DFT results

| Crystal | Space group | Functional | Formation energy [eV atom⁻¹] |
|---|---|---|---|
| ScNi4Si3 | P4/mmm | r2SCAN meta-GGA | -0.64 |